We ran DFT (PBEsol) on orthorhombic Na2LiO9 (sodium lithium oxide) (space group Imm2) and found that its cell volume is 283.5 Å³, its number of atoms in the cell is 24 and its volume per atom is 11.81 Å³. When tetragonal CdPb2SSe2 (space group I4mm) is calculated with DFT (PBEsol), the unit cell volume is 307.2 Å³, the number of formula units Z is 2 and the volume per atom is 25.60 Å³. We ran DFT (PBEsol) on orthorhombic intermetallic Cr2Co3Ir3 (space group Fmmm) (remark: doubtful) and found that its unit cell volume is 385.0 Å³ and its number of atoms in the cell is 32. We ran DFT (PBEsol) on monoclinic Cu4SiGeTe6 (space group Cm) and found that its unit cell volume is 619.0 Å³ and its number of atoms in the cell is 24. When stannite InZn2CuSe4 is calculated with DFT-LDA, the volume of the conventional unit cell is 363.4 Å³ and the number of formula units Z is 2. When GdSeF (space group P4/nmm) is calculated with r2SCAN meta-GGA, the cell volume (Z = 2) is 109.9 Å³ and the volume per atom is 18.31 Å³. When tetragonal ZrSnMgSrO6 (space group I-4) is calculated with DFT (PBEsol), the volume of the conventional unit cell is 252.2 Å³ and the number of formula units Z is 2. When Ti2CSi (space group P63/mmc) is calculated with mBEEF, the cell volume V (8 atoms) is 101.7 Å³. We ran DFT (PBE) on rhombohedral KBiO2 (potassium bismuth oxide) (space group R-3m) and found that its volume of the unit cell (hexagonal axes) is 216.2 Å³ and its number of atoms in the cell is 12. We ran SevenNet-l3i5 (machine-learned potential) on Y6Al2N (space group Fm-3m) and found that its volume of the conventional unit cell (Z = 4) is 873.6 Å³. When tetragonal MgCu2TiTe4 (magnesium copper titanium telluride) (space group I-4) is calculated with DFT (PBE), the volume of the conventional unit cell is 469.5 Å³ and the number of formula units Z is 2. When La2TiMn3B4 (space group C222) is calculated with MACE-MPA-0 (machine-learned potential), the cell volume is 286.6 Å³, the number of atoms in the cell is 20 and the volume per atom is 14.33 Å³.